Compound	Space group	Theory	Remark	Result
LiYRh4B4	F222	GGA-PBE	-	total spin moment 0.00 μB/formula unit
cubic perovskite KMnF3	Pm-3m	PBEsol0	not the ground state	M_tot per f.u. 5.0 μB